DFT results

rock-salt NbC (Fm-3m, No. 225) by LDA → unit-cell volume (Z = 4) 86.09 Å³
HfGa2 (P6/mmm) by r2SCAN → unit-cell volume (Z = 1) 51.65 Å³
hexagonal InAlO3 (P6_3/mmc, No. 194) by PBE → unit-cell volume 112.5 Å³, number of formula units Z 2
trigonal In3AlN4 (P3m1, No. 156) by RPBE → unit-cell volume (8 atoms) 119.2 Å³
hexagonal Pd5Mn (P-62m, No. 189) by r2SCAN → unit-cell volume (6 atoms) 90.00 Å³
monoclinic Ag2Au2CaSr (C2/m, No. 12) by PET-OMat-S (machine-learned potential) → unit-cell volume 300.5 Å³, number of formula units Z 2
orthorhombic CaPbH4 (Pmn2_1, No. 31) by PBE+D3(BJ) → unit-cell volume (12 atoms) 153.2 Å³, volume per atom 12.77 Å³
tetragonal Zn2CuNiPd2Ti2 (P-4m2, No. 115) by HSEsol+SOC → unit-cell volume 108.1 Å³, number of atoms in the cell 8, volume per atom 13.51 Å³
rhombohedral BiAgSe2 (R-3m, No. 166) by r2SCAN → unit-cell volume (hexagonal axes, Z = 3) 298.1 Å³
orthorhombic AlPtSc (Pnma, No. 62) by PBE → unit-cell volume (12 atoms) 212.8 Å³
trigonal Zn4Hg2Se3Te3 (P3m1, No. 156) by r2SCAN+D3(BJ) → unit-cell volume (12 atoms) 327.3 Å³
triclinic YbSiBr6 (P-1, No. 2) by r2SCAN+rVV10 → unit-cell volume (Z = 4) 1140 Å³
Cd3HgS2Se2 (R3m) by r2SCAN → unit-cell volume (hexagonal axes) 653.7 Å³, number of formula units Z 3, volume per atom 27.24 Å³
monoclinic C2N2O6S2 (C2/c, No. 15) by PET-OMat-S+D3(BJ) (machine-learned potential) → unit-cell volume 640.0 Å³, number of atoms in the cell 48
TiMo3C4 (C2/m) by PET-OMAD-S (machine-learned potential) → unit-cell volume (16 atoms) 161.1 Å³
Sc2O2Te (I4/mmm) by PBE → unit-cell volume 164.2 Å³, number of atoms in the cell 10
melilite-type ZnBa2Ge2O7 by r2SCAN → unit-cell volume (24 atoms) 390.6 Å³
rhombohedral SiGe2N4 (R3m, No. 160) by PBE → unit-cell volume (hexagonal axes) 406.2 Å³, number of atoms in the cell 42, volume per atom 9.671 Å³
hexagonal NbCrC2 (P-6m2, No. 187) by PBE → unit-cell volume (Z = 1) 39.95 Å³
trigonal AlCuTe2 (P3m1, No. 156) by MACE-MPA-0 (machine-learned potential) → unit-cell volume (Z = 1) 112.7 Å³
AgCNTe (Pnnm) by PET-MAD-S 1.6 (machine-learned potential) → unit-cell volume (16 atoms) 404.8 Å³
cubic HgF2 (Fm-3m, No. 225) by PBEsol → unit-cell volume 170.7 Å³, number of formula units Z 4
trigonal AlInSc2N4 (P3m1, No. 156) by PET-OMAD-S (machine-learned potential) → unit-cell volume 108.0 Å³, number of formula units Z 1
BaGa4C5 (Cmcm) by r2SCAN+rVV10 → unit-cell volume 626.0 Å³, number of formula units Z 4